Formula  Symmetry  Case  Functional  Result
SiH4  C2/c  -  PBEsol+D3(BJ)  volume 10.4 Å³ per atom
NaLi2Se8S  Imm2  -  MS1  density of states within about 0.4 eV of the Fermi level 0.279 states/eV per atom
Sc8OsIr7  Pm-3m  -  DFT-r2SCAN  shear modulus 90 GPa; Young's modulus 233 GPa
V4CN  P-3m1  partner: Cu(111)  r2SCAN+rVV10  work of adhesion to Cu(111) by r2SCAN+rVV10 4.23 J/m²; wetting ratio with Cu(111) by r2SCAN+rVV10 1.14